formula; symmetry; method; formation energy [eV per atom]
Ca1 Pb1 Po1 Te1; P4/mmm; r2SCAN+rVV10; -1.09